First-principles data

1. C3H5LiO2 (lithium propanoate) (P21/c, No. 14), CB electrons: r²SCAN + SOC Seebeck coefficient α for a doping density of 1e+18/cm³ at 600 K -718 uV/K, Seebeck coefficient α for a doping density of 1e+19/cm³ at 600 K -520 uV/K, Seebeck coefficient α for a doping density of 1e+20/cm³ at 600 K -322 uV/K, Seebeck coefficient α for a doping density of 1e+21/cm³ at 600 K -133 uV/K
2. Y2Bi2O7 (P21): perturbation theory (r²SCAN) clamped-ion permittivity ε∞ used for AMSET transport calculations 5.1
3. Ni4RhAl5 (P4/mmm, No. 123): DFT (r2SCAN) interband imaginary permittivity ε″ at 3 eV 11, interband imaginary permittivity ε″ at 5 eV 9.4
4. La3IrIn3Ge2 (P-62m): DFT (r2SCAN) La 5d contribution to N(EF) in states per eV per La atom 0.46, La 4f contribution to N(EF) in states per eV per La atom 0.047, Ir 5d contribution to N(EF) in states per eV per Ir atom 0.14, In 5s contribution to N(EF) in states per eV per In atom 0.009, In 5p contribution to N(EF) in states per eV per In atom 0.12, Ge 4s contribution to N(EF) in states per eV per Ge atom 0.012